{"compound": "orthorhombic CdTeO2F2", "space_group": "Cmcm, no. 63", "method": "HSE06", "calculated least direct gap [eV]": 5.38, "calculated band gap with spin-orbit coupling [eV]": 4.96}